Simulation summary

TeSe3O8 (Pm)
functional: r2SCAN+D3(BJ)
median energy of the optical transitions: 7.077 eV